Computed values

| crystal | symmetry | method | cell volume V (8 atoms) [Å³] |
|---|---|---|---|
| Ge1 Se1 | Cmcm | rev-vdW-DF2 | 181.5 |